First-principles data

Task: estimate the r2SCAN result for Ba2CaPtO6 (Fm-3m).
Answer: incompressibility 121 GPa